According to r²SCAN, monoclinic Au3InAl (space group No. 11) (remark: metallic, and in good metals electrons carry most of the heat) has a B/G of 5.14, a longitudinal speed of sound of 2.95 km s⁻¹, a shear wave velocity of 1.16 km s⁻¹, an average sound velocity of 1.31 km s⁻¹, a Debye temperature θD of 147 K and a minimum phonon thermal conductivity of 0.41 W/m-K. According to r2SCAN+U+rVV10, monoclinic MoOF3 (space group No. 8) has a B/G of 1.32, a longitudinal speed of sound of 5.03 km s⁻¹, a shear wave velocity of 3.09 km s⁻¹, an average sound velocity of 3.41 km s⁻¹, a Debye temperature θD of 439 K and a minimum phonon thermal conductivity of 1.2 W/m-K. At the r²SCAN level, monoclinic HfZr2Pd4As4 (space group No. 6) (remark: metallic, and in good metals electrons carry most of the heat) shows a B/G of 2.41, a longitudinal speed of sound of 4.80 km s⁻¹, a shear wave velocity of 2.48 km s⁻¹, an average sound velocity of 2.78 km s⁻¹, a Debye temperature θD of 315 K and a minimum phonon thermal conductivity of 0.79 W/m-K. At the r²SCAN level, cubic Mo3Mn (space group No. 223) (remark: metallic, and in good metals electrons carry most of the heat) shows a B/G of 2.03, a longitudinal speed of sound of 6.25 km s⁻¹, a shear wave velocity of 3.41 km s⁻¹, an average sound velocity of 3.80 km s⁻¹, a Debye temperature θD of 459 K and a minimum phonon thermal conductivity of 1.2 W/m-K. According to r²SCAN, hexagonal Ti5Sn3 (space group No. 193) (remark: metallic, and in good metals electrons carry most of the heat) has a B/G of 2.13, a longitudinal speed of sound of 5.34 km s⁻¹, a shear wave velocity of 2.87 km s⁻¹, an average sound velocity of 3.20 km s⁻¹, a Debye temperature θD of 357 K and a minimum phonon thermal conductivity of 0.87 W/m-K. According to r²SCAN, tetragonal ZrVRh6 (space group No. 123) (remark: metallic, and in good metals electrons carry most of the heat) has a B/G of 1.81, a longitudinal speed of sound of 6.28 km s⁻¹, a shear wave velocity of 3.54 km s⁻¹, an average sound velocity of 3.94 km s⁻¹, a Debye temperature θD of 483 K and a minimum phonon thermal conductivity of 1.3 W/m-K. According to r2SCAN+rVV10, CsH3PO3F (space group P21/c) has a B/G of 2.50, a longitudinal speed of sound of 3.22 km s⁻¹, a shear wave velocity of 1.65 km s⁻¹, an average sound velocity of 1.85 km s⁻¹, a Debye temperature θD of 232 K and a minimum phonon thermal conductivity of 0.64 W/m-K. At the r2SCAN+rVV10 level, monoclinic BaAl2Cl8 (space group No. 13) shows a B/G of 2.90, a longitudinal speed of sound of 2.64 km s⁻¹, a shear wave velocity of 1.28 km s⁻¹, an average sound velocity of 1.44 km s⁻¹, a Debye temperature θD of 139 K and a minimum phonon thermal conductivity of 0.30 W/m-K. According to r²SCAN, orthorhombic CoNi3P2 (space group No. 72) (remark: metallic, and in good metals electrons carry most of the heat) has a B/G of 3.83, a longitudinal speed of sound of 6.08 km s⁻¹, a shear wave velocity of 2.67 km s⁻¹, an average sound velocity of 3.02 km s⁻¹, a Debye temperature θD of 403 K and a minimum phonon thermal conductivity of 1.3 W/m-K. At the r2SCAN+U level, orthorhombic LaMnFeO5 (space group No. 55) shows a B/G of 2.33, a longitudinal speed of sound of 6.96 km s⁻¹, a shear wave velocity of 3.64 km s⁻¹, an average sound velocity of 4.07 km s⁻¹, a Debye temperature θD of 529 K and a minimum phonon thermal conductivity of 1.5 W/m-K. According to r²SCAN, monoclinic Sr3Al4Si2 (space group No. 12) (remark: metallic, and in good metals electrons carry most of the heat) has a B/G of 1.26, a longitudinal speed of sound of 5.90 km s⁻¹, a shear wave velocity of 3.66 km s⁻¹, an average sound velocity of 4.04 km s⁻¹, a Debye temperature θD of 405 K and a minimum phonon thermal conductivity of 0.84 W/m-K. At the r²SCAN level, tetragonal Sc2ZrSnC (space group No. 123) (remark: metallic, and in good metals electrons carry most of the heat) shows a B/G of 1.38, a longitudinal speed of sound of 6.49 km s⁻¹, a shear wave velocity of 3.94 km s⁻¹, an average sound velocity of 4.35 km s⁻¹, a Debye temperature θD of 489 K and a minimum phonon thermal conductivity of 1.1 W/m-K. At the r²SCAN level, tetragonal CaFeRuB2 (space group No. 119) (remark: metallic, and in good metals electrons carry most of the heat) shows a B/G of 1.49, a longitudinal speed of sound of 5.75 km s⁻¹, a shear wave velocity of 3.43 km s⁻¹, an average sound velocity of 3.79 km s⁻¹, a Debye temperature θD of 465 K and a minimum phonon thermal conductivity of 1.2 W/m-K. At the r²SCAN level, triclinic Mn3Co (space group No. 2) (remark: metallic, and in good metals electrons carry most of the heat) shows a B/G of 1.66, a longitudinal speed of sound of 5.14 km s⁻¹, a shear wave velocity of 2.97 km s⁻¹, an average sound velocity of 3.30 km s⁻¹, a Debye temperature θD of 418 K and a minimum phonon thermal conductivity of 1.1 W/m-K. According to r²SCAN, Li4SnS4 (space group Pnma) has a B/G of 2.04, a longitudinal speed of sound of 4.64 km s⁻¹, a shear wave velocity of 2.53 km s⁻¹, an average sound velocity of 2.82 km s⁻¹, a Debye temperature θD of 310 K and a minimum phonon thermal conductivity of 0.74 W/m-K. According to r²SCAN, monoclinic Bi2ScRhO6 (space group No. 14) has a B/G of 2.51, a longitudinal speed of sound of 5.58 km s⁻¹, a shear wave velocity of 2.85 km s⁻¹, an average sound velocity of 3.19 km s⁻¹, a Debye temperature θD of 409 K and a minimum phonon thermal conductivity of 1.2 W/m-K. At the r²SCAN level, YNiCuAl (space group R3m) (remark: metallic, and in good metals electrons carry most of the heat) shows a B/G of 2.09, a longitudinal speed of sound of 5.10 km s⁻¹, a shear wave velocity of 2.75 km s⁻¹, an average sound velocity of 3.07 km s⁻¹, a Debye temperature θD of 355 K and a minimum phonon thermal conductivity of 0.89 W/m-K. According to r2SCAN+U, rhombohedral MgAl4VO8 (space group No. 160) has a B/G of 1.94, a longitudinal speed of sound of 9.40 km s⁻¹, a shear wave velocity of 5.20 km s⁻¹, an average sound velocity of 5.79 km s⁻¹, a Debye temperature θD of 811 K and a minimum phonon thermal conductivity of 2.4 W/m-K. According to r2SCAN+rVV10, PrOI (space group P4/nmm) has a B/G of 1.42, a longitudinal speed of sound of 3.28 km s⁻¹, a shear wave velocity of 1.98 km s⁻¹, an average sound velocity of 2.19 km s⁻¹, a Debye temperature θD of 220 K and a minimum phonon thermal conductivity of 0.46 W/m-K. According to r²SCAN, tetragonal W8Mo (space group No. 139) (remark: metallic, and in good metals electrons carry most of the heat) has a B/G of 2.00, a longitudinal speed of sound of 5.37 km s⁻¹, a shear wave velocity of 2.94 km s⁻¹, an average sound velocity of 3.28 km s⁻¹, a Debye temperature θD of 388 K and a minimum phonon thermal conductivity of 0.99 W/m-K. According to r2SCAN+rVV10, monoclinic Zn2Sn2SbP3 (space group No. 5) has a B/G of 1.77, a longitudinal speed of sound of 4.89 km s⁻¹, a shear wave velocity of 2.77 km s⁻¹, an average sound velocity of 3.08 km s⁻¹, a Debye temperature θD of 317 K and a minimum phonon thermal conductivity of 0.69 W/m-K. According to r²SCAN, Ca3CoC4 (space group C2/m) (remark: metallic, and in good metals electrons carry most of the heat) has a B/G of 2.04, a longitudinal speed of sound of 6.22 km s⁻¹, a shear wave velocity of 3.38 km s⁻¹, an average sound velocity of 3.77 km s⁻¹, a Debye temperature θD of 452 K and a minimum phonon thermal conductivity of 1.2 W/m-K. According to r2SCAN+U, Sr5Fe4MoO15 (space group C2/m) has a B/G of 1.87, a longitudinal speed of sound of 7.04 km s⁻¹, a shear wave velocity of 3.93 km s⁻¹, an average sound velocity of 4.38 km s⁻¹, a Debye temperature θD of 571 K and a minimum phonon thermal conductivity of 1.6 W/m-K. At the r²SCAN level, tetragonal Y5Ir3 (space group No. 130) (remark: metallic, and in good metals electrons carry most of the heat) shows a B/G of 2.94, a longitudinal speed of sound of 3.80 km s⁻¹, a shear wave velocity of 1.84 km s⁻¹, an average sound velocity of 2.06 km s⁻¹, a Debye temperature θD of 214 K and a minimum phonon thermal conductivity of 0.50 W/m-K.